Simulation summary

* AuS2O6F2 (P-1, No. 2): r²SCAN+rVV10 pressure derivative of the band gap -6.9 meV/GPa, calculated band-gap deformation potential dE_g/d ln V 0.10 eV, calculated V(∂Eg^dir/∂V) 0.06 eV, d ln M/d ln V 0.00, incompressibility K 14.5 GPa
* 6H-PbI2 (P3m1): r²SCAN+rVV10 pressure derivative of the band gap -144 meV/GPa, calculated band-gap deformation potential dE_g/d ln V 2.05 eV, calculated V(∂Eg^dir/∂V) 2.05 eV, incompressibility K 14.2 GPa [experiment: PbI2 (CdI2 type, P-3m1): bulk modulus 14.71 GPa (298 K, isothermal, Hill average from single-crystal constants, Brillouin scattering); PbI2 (phase not stated): pressure slope of the gap -165 meV/GPa (80 K, shift of n = 1 exciton peak)]